DFT results

| Formula | Symmetry | Theory | Remark | Result |
|---|---|---|---|---|
| rhombohedral ZnMnO3 | R-3 | r2SCAN meta-GGA | the magnetic order is undecided | total spin moment 3.0 μB/formula unit |
| hexagonal LiPt | P-6m2 | r2SCAN meta-GGA | - | net magnetic moment 0.00 μB/formula unit |
| orthorhombic LiNbO3 | Pna21 | r2SCAN meta-GGA | - | net moment 0.00 μB/formula unit |
| orthorhombic MnFeNi2 | Pmm2 | SCAN | doubtful: the result may owe much to the strain of another method's geometry; another spin order may be lower | total magnetic moment 7.49 μB per formula unit |
| triclinic (CH4)8(CS2) | P1 | r²SCAN+rVV10 | - | total magnetic moment 0.00 μB/formula unit |
| rhombohedral Mn4Fe4Co7Si5 | R3m | r2SCAN meta-GGA | - | total spin moment 26.67 μB per formula unit |
| orthorhombic La2GaSn2 | Pbam | r2SCAN meta-GGA | - | total magnetic moment 0.00 μB/formula unit |
| tetragonal Ti5Fe3C | P4/mmm | DFT (PBEsol) | - | magnetic moment per formula unit 0.00 μB |
| tetragonal Co2NiCu | I-4m2 | HSE06 hybrid DFT | another spin order may be lower | net moment per formula unit 4.80 μB |
| hexagonal BaAlGe | P-6m2 | r²SCAN+rVV10 | - | magnetic moment 0.00 μB/formula unit |
| cubic ZrRhCo4 | F-43m | r2SCAN meta-GGA | - | magnetic moment 7.13 μB/formula unit |
| tetragonal MgAl4 | I4/mmm | r2SCAN meta-GGA | - | total magnetic moment 0.00 μB/formula unit |
| triclinic Mn3Po(SeO3)8 | P-1 | HSE06 hybrid DFT | the magnetic order is undecided | magnetic moment 3.00 μB per formula unit |
| rhombohedral La2SiO | R-3m | r2SCAN meta-GGA | - | magnetic moment per formula unit 0.00 μB |
| rhombohedral Cs2ScPu3O12 | R-3m | r2SCAN meta-GGA | - | total spin moment per formula unit 3.00 μB |
| trigonal CaGaGeH | P3m1 | r2SCAN meta-GGA | - | magnetic moment 0.00 μB per formula unit |
| monoclinic CoAu2Cu | C2/m | DFT (PBEsol) | another spin order may be lower | total magnetization 1.76 μB per formula unit |
| orthorhombic LaCdAsSe | Pmmn | r²SCAN+rVV10 | - | total magnetic moment per formula unit 0.00 μB |
| orthorhombic Cs2SiP2 | Ibam | r2SCAN meta-GGA | - | total magnetization 0.00 μB per formula unit |
| orthorhombic MnFePd3Ni3 | Pmmm | DFT (PBEsol) | another spin order may be lower | total spin moment per formula unit 9.73 μB |
| hexagonal CoCN2 | P63/mmc | r2SCAN meta-GGA | - | magnetic moment per formula unit 0.00 μB |
| cubic ZnNi2O4 | Fd-3m | r²SCAN+rVV10 | - | net moment per formula unit 2.00 μB |
| cubic Ra2CrNpO6 | Fm-3m | r²SCAN+U | - | net moment 0.00 μB/formula unit |
| tetragonal TlCa7W8O32 | P-4 | r²SCAN+U+rVV10 | - | total spin moment 0.00 μB per formula unit |
| orthorhombic NiCN2 | Cmcm | HSE06 hybrid DFT | - | total spin moment 0.00 μB per formula unit |
| Ca2Cr3O8 | C2/m | HSE06 hybrid DFT | another spin order may be lower | net moment 6.00 μB/formula unit |
| monoclinic MnCoC2 | Pm | PBEsol+SOC | another spin order may be lower | total spin moment 2.68 μB per formula unit |
| rhombohedral FeF3 | - | HISS | not the ground state | total magnetization 5.0 μB per formula unit |
| hexagonal Na3Tl3CoO4 | P63mc | PBE+U | another spin order may be lower | total magnetization 3.00 μB per formula unit |
| BaGa2B2O7 | Cmcm | HSE06 hybrid DFT | - | net moment 0.00 μB/formula unit |
| LiPt2Sn | Fm-3m | DFT (PBE) | - | total spin moment 0.00 μB per formula unit |
| Fe8Co2Si | C2/m | HSEsol | - | net magnetic moment 26.50 μB per formula unit |